Zn2Sn3MgO6 in No. 25, neutral point defect Mg(i), 24 atoms/cell / HSE06+D3 / displacement d_max of the most displaced host atom: 3.502 Å
SnCs2As2 in No. 72 / r2SCAN + SOC (remark: The undoped crystal's own electrons and holes change the coefficient by 10 μV/K or more up to 10¹⁸ per cm³ at 900 K, and the second set's often at heavier doping and lower temperature too. Those values hang on the gap, and on giving electrons and holes the same relaxation time. r2SCAN usually makes a gap too narrow. HSE06 gives these bands a gap of 1.68 eV) / intrinsic σ/τ along the a axis at 900 K: 0.0011 ×10¹⁸ per Ω m s / conductivity-to-relaxation-time ratio (undoped, b direction, 900 K): 0.0012 ×10¹⁸ per Ω m s / ratio of c-axis electrical conductivity to relaxation time at 900 K without doping: 0.0064 ×10¹⁸ per Ω m s